Calculated properties

crystal, space group, method, mean atomic volume [A^3/atom]
Rb₂Te₂, P6̄2m, r2SCAN+rVV10, 47